Calculated properties

SrSbI in P4/nmm / optB86b-vdW / conventional cell volume 199.9 Å³ / number of formula units Z 2 / volume per atom 33.32 Å³
strontium cadmium arsenide (SrCd2As2) in P-3m1 / SevenNet-0 (machine-learned potential) / unit cell volume (5 atoms) 133.5 Å³